DFT (r2SCAN) run on Ta₂Mn₃Ge (tantalum manganese germanide) (space group P6₃/mmc, #194) finished: elastic constant (C11) = 340 GPa, elastic constant (C12) = 77.4 GPa, elastic constant (C13) = 103 GPa, elastic constant (C33) = 382 GPa, elastic constant (C44) = 104 GPa
r²SCAN+U run on NaBaFe₂F₉ (sodium barium iron fluoride) (space group P2₁/c, #14) finished: elastic constant (C46) = 2.5 GPa
r²SCAN+rVV10 run on MnPdO6 (space group P1) finished: elastic constant (C44) = 46.0 GPa, elastic constant (C55) = 22.8 GPa, elastic constant (C66) = 11.9 GPa, elastic constant (C14) = 9.7 GPa, elastic constant (C15) = -0.3 GPa, elastic constant (C16) = -1.2 GPa
DFT (r2SCAN) run on intermetallic MnRh₆Al₅ (space group Cmmm, #65) finished: elastic constant (C44) = 122 GPa, elastic constant (C55) = 122 GPa, elastic constant (C66) = 107 GPa
r²SCAN+U and HSE06 run on Bi4FeAl7O18 (space group P2) finished: elastic constant (C46) = 0.3 GPa
DFT (r2SCAN) run on RhSbS (space group Pca2₁, #29) finished: elastic constant (C11) = 270 GPa, elastic constant (C12) = 60.9 GPa, elastic constant (C13) = 62.3 GPa, elastic constant (C22) = 279 GPa, elastic constant (C23) = 60.4 GPa, elastic constant (C33) = 270 GPa
DFT (r2SCAN) run on PrTaO₄ (praseodymium orthotantalate) (space group P2₁/c, #14) finished: elastic constant (C46) = -4.1 GPa
r²SCAN+U run on rhombohedral La2NiMnO6 (space group R-3) finished: elastic constant (C11) = 263 GPa, elastic constant (C12) = 144 GPa, elastic constant (C13) = 130 GPa, elastic constant (C33) = 273 GPa, elastic constant (C44) = 83.2 GPa, elastic constant (C14) = 6.4 GPa
DFT (r2SCAN) run on CaScAlSiO₆ (space group C2, #5) finished: elastic constant (C46) = 4.4 GPa
DFT (r2SCAN) run on intermetallic BaIrZnIn (space group R3m, #160) finished: elastic constant (C11) = 96.3 GPa, elastic constant (C12) = 62.6 GPa, elastic constant (C13) = 40.2 GPa, elastic constant (C33) = 64.6 GPa, elastic constant (C44) = 17.3 GPa, elastic constant (C14) = -4.6 GPa
r²SCAN+rVV10 run on Cu₂BeSnTe₄ (copper beryllium tin telluride) (space group I4̄, #82) finished: elastic constant (C11) = 81.1 GPa, elastic constant (C12) = 44.9 GPa, elastic constant (C13) = 44.5 GPa, elastic constant (C33) = 79.8 GPa, elastic constant (C44) = 36.5 GPa, elastic constant (C66) = 36.6 GPa
DFT (r2SCAN) run on intermetallic Sr₂Ca₃Rh₂ (space group C2/m, #12) finished: elastic constant (C11) = 34.2 GPa, elastic constant (C12) = 28.7 GPa, elastic constant (C13) = 18.7 GPa, elastic constant (C22) = 61.7 GPa, elastic constant (C23) = 26.2 GPa, elastic constant (C33) = 44.2 GPa
DFT (r2SCAN) run on intermetallic TaPdPt₄ (space group C2/m, #12) finished: elastic constant (C46) = 1.0 GPa
DFT (r2SCAN) run on intermetallic Zr₂MnPd₉ (space group P4/mmm, #123) finished: elastic constant (C11) = 248 GPa, elastic constant (C12) = 138 GPa, elastic constant (C13) = 139 GPa, elastic constant (C33) = 241 GPa, elastic constant (C44) = 98.9 GPa, elastic constant (C66) = 97.6 GPa
r²SCAN+rVV10 run on AuGeSb (space group C2, #5) finished: elastic constant (C11) = 62.2 GPa, elastic constant (C12) = 44.9 GPa, elastic constant (C13) = 58.3 GPa, elastic constant (C22) = 192 GPa, elastic constant (C23) = 64.5 GPa, elastic constant (C33) = 140 GPa
DFT (r2SCAN) run on CoInSb (cobalt indium antimonide) (space group F4̄3m, #216) finished: elastic constant (C11) = 144 GPa, elastic constant (C12) = 40.9 GPa, elastic constant (C44) = 35.0 GPa